DFT results

LaY2RhPd2Al3 [Amm2, No. 38] by r2SCAN meta-GGA -> volume of the unit cell (18 atoms) 366.7 Å³, volume per atom 20.37 Å³
Li3TlRh2O6 [C2/m, No. 12] by r2SCAN meta-GGA -> cell volume (24 atoms) 247.9 Å³, volume per atom 10.33 Å³
Sr3Al2Sn2 [Immm, No. 71] by DFT (PBE) -> unit-cell volume 450.1 Å³, number of formula units Z 2
Pb2Zn2SnSe5 [R3m, No. 160] by PET-MAD-S 1.6 (machine-learned potential) (remark: doubtful: it relaxed to a cell whose proportions differ from the given one's by over 8%) -> unit cell volume (hexagonal axes) 1619 Å³, number of formula units Z 6
ThNBr [P4/nmm, No. 129] by r2SCAN meta-GGA -> cell volume V (6 atoms) 135.0 Å³, volume per atom 22.50 Å³
Os3CuAl6 [P4/mmm, No. 123] by r2SCAN meta-GGA -> cell volume V (10 atoms) 136.0 Å³
Cs3YF6 [Fm-3m, No. 225] by HSE06 hybrid DFT -> cell volume V 998.4 Å³, number of formula units Z 4
Ba2YBiO6 [C2/m, No. 12] by DFT (PBE) -> volume of the conventional unit cell (20 atoms) 325.0 Å³
Sc2ReIn [P4/mmm, No. 123] by r2SCAN meta-GGA -> unit-cell volume 78.64 Å³, number of formula units Z 1
Pb9Cd3SeS5Te6 [Cm, No. 8] by r2SCAN meta-GGA -> unit cell volume 1400 Å³, number of formula units Z 2
KNa4CuO2Se [P4/mmm, No. 123] by mBEEF -> unit cell volume 186.8 Å³, number of formula units Z 1, volume per atom 20.76 Å³
BaCa2RuFe2O9 [P3m1, No. 156] by SevenNet-0 (machine-learned potential) -> cell volume 187.9 Å³, number of atoms in the cell 15, volume per atom 12.52 Å³
Li4SrBi2 [R-3m, No. 166] by r2SCAN meta-GGA -> unit cell volume (hexagonal axes, Z = 3) 514.5 Å³, volume per atom 24.50 Å³
PtSSe [P3m1, No. 156] by r2SCAN+D3(BJ) -> unit cell volume (Z = 4) 237.0 Å³
Hf6HgZn2C4Bi [P21/m, No. 11] by r2SCAN meta-GGA -> unit cell volume 458.1 Å³, number of atoms in the cell 28
SrBiFeNbO6 [R3, No. 146] by HSE06 hybrid DFT -> conventional cell volume (hexagonal axes) 400.0 Å³, number of formula units Z 3, volume per atom 13.33 Å³
In7P3Sb4 [Imm2] by DFT (PBE) -> unit cell volume (28 atoms) 893.8 Å³
Rb2PaMoO6 [I4/mmm, No. 139] by r2SCAN meta-GGA -> cell volume V (Z = 2) 296.0 Å³
Cu2CdSiTe3S [Pc, No. 7] by DFT (PBEsol) -> conventional cell volume (Z = 2) 399.4 Å³, volume per atom 24.96 Å³
Sc2RuCu2 [I4/mmm, No. 139] by DFT (PBEsol) -> unit-cell volume (10 atoms) 151.6 Å³, volume per atom 15.16 Å³
SrMg2Pt [R3m] by DFT (PBEsol) -> volume of the conventional unit cell (hexagonal axes) 306.7 Å³, number of atoms in the cell 12
BiAsSeTe2 [R3m] by MACE-MPA-0+D3(BJ) (machine-learned potential) -> unit cell volume (hexagonal axes) 432.5 Å³, number of atoms in the cell 15
Ti2Sn [I4/mmm, No. 139] by r2SCAN meta-GGA -> conventional cell volume 110.1 Å³, number of formula units Z 2
Zr6VPb [Pm-3, No. 200] by DFT (PBE) -> cell volume V 176.6 Å³, number of atoms in the cell 8, volume per atom 22.08 Å³
KNaAg2(CO3)2 [P1, No. 1] by r2SCAN meta-GGA -> conventional cell volume (12 atoms) 162.2 Å³
Si4GeSn3 [R3] by DFT (PBEsol) -> unit cell volume (hexagonal axes) 533.8 Å³, number of formula units Z 3
W7Nb [P-4m2, No. 115] by GFN1-xTB (tight binding) -> cell volume 139.0 Å³, number of formula units Z 1
MgZn7S6Se2 [P3m1, No. 156] by DFT (PBEsol) -> unit-cell volume (16 atoms) 326.1 Å³
pyrite-type PtSb2 by r2SCAN meta-GGA -> cell volume 275.1 Å³, number of atoms in the cell 12
Si3GeC2O2S2 [P1] by DFT (PBE) -> unit cell volume 167.4 Å³, number of formula units Z 1
In3Ga2NSb4 [R3m] by DFT (PBE) -> volume of the conventional unit cell (hexagonal axes) 888.1 Å³, number of formula units Z 3
SO3 [P-421c, No. 114] by r2SCAN+D3(BJ) -> cell volume 414.4 Å³, number of formula units Z 8